DFT results

| Formula | Symmetry | Theory | Remark | Result |
|---|---|---|---|---|
| W₆₀Si₂₀N₂₀ glass (at.%) | - | DFT (r2SCAN) | a learned potential made the glass | ρ 14.1 g/cc |
| In₅Si₂ | P3̄m1, no. 164 | DFT (r2SCAN) | - | mass density 5.62 g/cc; ΔE vs. competing phases 231 meV atom⁻¹; cohesive energy (E_coh) 2.82 eV/atom; D(EF) 0.42 per eV per atom |